At the PBEsol, harmonic level, HfTc2Sb (space group Fm-3m) (element: Sb) shows a ratio of upper to lower edge frequency of the lowest phonon band gap (PBEsol, 1 if no gap) of 1, a phonon zero-point energy (ZPE) with the PBEsol functional of 30.4 meV/atom, a phonon entropy at 298 K calculated with the PBEsol functional of 130.8 J/(mol K), a harmonic C_v(298 K) from PBEsol of 94.4 J/(mol K), a Sb-projected mean phonon frequency from PBEsol of 155 cm^-1 and a DFT-PBEsol per-axis ⟨u²⟩^(1/2) of Sb at T = 298 K of 0.059 Å.

According to PBEsol, harmonic, Zr2RuSi2 (space group P4/mbm) has a ratio of upper to lower edge frequency of the lowest phonon band gap (PBEsol, 1 if no gap) of 1.36, a phonon zero-point energy (ZPE) with the PBEsol functional of 44.3 meV/atom and a phonon entropy at 298 K calculated with the PBEsol functional of 132.0 J/(mol K).